With r²SCAN, we obtain for Ni2Ga2Ge (P-3m1) a formation energy per atom of -0.30 eV/atom.
Calculations on tetragonal TlTe (#140) with r2SCAN+rVV10 yield a worst-axis ρ<sub>0λ</sub> of 116 ×10⁻¹⁶ Ω m².
With r²SCAN, we obtain for triclinic Li<sub>3</sub>KGeO<sub>4</sub> (#2) a position of the strongest infrared absorption band of 705 1/cm, an integrated IR intensity (strongest peak) of 362 km/mol, a sum of IR intensities of 4055 km/mol and a maximum polar-mode LO frequency ω<sub>LO</sub> of 809 1/cm.
Calculations on Ba2ZrVS6 (Fm-3m) with r²SCAN yield a Zr NQCC (absolute value) of 0.310 MHz and a highest ν<sub>NQR</sub>(Zr) of 0.093 MHz.
Calculations on interstitial Ba in monoclinic TiBa<sub>2</sub>S<sub>4</sub> (#11) (under the most favorable growth conditions for the defect) with r2SCAN+rVV10 with HSE06 band edges (remark: further charges may be stable) yield an E<sub>form</sub> (E<sub>F</sub> at midgap) of 2.61 eV.
Calculations on tetragonal MgAg<sub>2</sub>SiTe<sub>4</sub> (#121) with r2SCAN+rVV10 yield a computed minimum direct band gap with spin-orbit coupling of 0.81 eV.
Calculations on tetragonal Ga<sub>4</sub>Au<sub>3</sub>PdCa<sub>2</sub> (#115) with r²SCAN yield a N(E<sub>F</sub>) of 0.40 per eV per atom.
Calculations on Zn7HgSe7Te (P3m1) (-1% uniaxial strain along [0001]) with MVS yield a computed electronic band gap of 1.62 eV.
Calculations on Ti5Ta4Nb2 (P-1) with r²SCAN yield a volume of 17.7 Å³ per atom.
Calculations on monoclinic Ba<sub>3</sub>B<sub>6</sub>O<sub>13</sub>H<sub>2</sub> (#7) with r²SCAN yield a maximum thickness-shear-mode (TSM) coupling coefficient k² of 1.5 %, a largest effective transverse piezoelectric coefficient of a clamped film of 0.23 C/m² and a highest piezoelectric harvester figure of merit of 0.59 GPa.
With r²SCAN, we obtain for orthorhombic Rh<sub>2</sub>Sb (#62) a Fermi velocity (RMS average) of 2.50 10⁵ m/s, a plasma frequency for light polarized along a of 2.13 eV, an intraband plasma frequency for b-axis polarisation of 2.44 eV and a plasma frequency along the c axis of 2.74 eV.
With r2SCAN+rVV10, we obtain for cubic Sn<sub>3</sub>FeTe (#221) a minimum Fe–Sn interatomic distance of 2.48 Å and a minimum Sn–Te interatomic distance of 3.50 Å.
With r2SCAN+rVV10, we obtain for monoclinic C<sub>4</sub>H<sub>9</sub>CuNO<sub>3</sub> (#14) a shear modulus of elasticity of 8.2 GPa, a Young modulus of 21.6 GPa, a Poisson's ratio of 0.32, a mass density of 2.07 g/cm^3, a bulk modulus of 18.0 GPa and a universal anisotropy index A^U of 1.6.
Calculations on triclinic K<sub>8</sub>(H<sub>6</sub>TeO<sub>6</sub>)(P<sub>8</sub>O<sub>24</sub>)·2H<sub>2</sub>O (#2) with r²SCAN yield an elastic stiffness constant C<sub>44</sub> of 17.6 GPa, an elastic stiffness constant C<sub>55</sub> of 11.4 GPa, an elastic stiffness constant C<sub>66</sub> of 6.7 GPa, an elastic stiffness constant C<sub>14</sub> of 1.9 GPa, an elastic stiffness constant C<sub>15</sub> of -1.7 GPa and an elastic stiffness constant C<sub>16</sub> of -4.2 GPa.
Calculations on Zr-site C in baddeleyite (ZrO<sub>2</sub>) with DD-RSH-CAM yield an E<sub>ZPL</sub> (electron capture, initial charge +1) of 4.64 eV, a relaxation energy E<sub>rel</sub> (electron capture, initial charge +1) of 1.48 eV, an average vibrational quantum for electron capture by a centre of charge +1 of 62 meV, a lower bound to the Huang-Rhys S factor for electron capture at a centre in charge state +1 of 24.0, a classical barrier for nonradiative electron capture in the +1 charge state of 1.69 eV and a luminescence peak if a centre of charge +1 captures an electron radiatively of 3.16 eV.
With r²SCAN, we obtain for hexagonal Ga<sub>3</sub>Rh<sub>2</sub>RuSc<sub>3</sub> (#189) a N(E<sub>F</sub>) of 0.77 per eV per atom.
With r2SCAN+rVV10, we obtain for monoclinic Cd<sub>2</sub>HgS<sub>3</sub> (#9) a mean vibrational wavenumber of the Hg sublattice of 56 1/cm, a mean vibrational wavenumber of the Cd sublattice of 99 1/cm and a mean vibrational wavenumber of the S sublattice of 248 1/cm.
Calculations on rhombohedral La<sub>2</sub>Ba<sub>2</sub>As<sub>3</sub> (#166) with r2SCAN+rVV10 (remark: the magnetic order is undecided) yield a maximum local moment m<sub>max</sub> of 0.05 μB, a saturation magnetic polarisation J<sub>s</sub> of 0.04 T and an abs(P(E<sub>F</sub>)) of 20 %.
Calculations on NbB<sub>2</sub> on a 3C-SiC (001) substrate with r²SCAN yield a specific interface energy γ<sub>i</sub> of 2.59 J m⁻².
Calculations on monoclinic LiC<sub>2</sub>S<sub>2</sub> (#12) with r²SCAN yield a lowest zone-centre optic mode frequency (negative when imaginary) of 53.33 1/cm.
Calculations on monoclinic Mo<sub>2</sub>TbSbO<sub>9</sub> (#15) with r2SCAN shifted to the HSE06 gap yield a long-wavelength refractive index of 2.04, an optical dielectric constant of 4.16, an index of refraction n for 589 nm light of 2.10, an optical anisotropy Δn in the long-wavelength limit of 0.034, a Δn at 589 nm of 0.039 and an Abbe value of 24.
With r²SCAN, we obtain for orthorhombic Zr<sub>2</sub>NiLaN<sub>4</sub> (#63) a bulk modulus B of 205 GPa.
With r2SCAN+U, we obtain for Li2Cr2PaO7 (Cm) an energy above the ground-state hull of 122 meV per atom, a mass density of 5.84 g/cm^3 and an E<sub>form</sub> (SOC) of -2.689 eV/atom.
Calculations on Rh3In2S2 (R-3m) with r²SCAN yield a total magnetic moment per atom of 0.00 Bohr magnetons per atom.